Computed values

Li2MgSiSe4 [Pmn21] | r2SCAN | calculated electronic band gap: 3.00 eV
AgAl$_x$Ga$_{1-x}$Se$_2$ (x = 0.75) [I-42d], random mixed crystal | HSE06 | calculated electronic band gap: 2.04 eV
monoclinic Ba1 O4 W1 [P2$_1$/c] | HSE06 | calculated electronic band gap: 5.16 eV
monoclinic Ce2 Hf1 Na3 S6 [C2/m] | HSE06 | calculated electronic band gap: 0.00 eV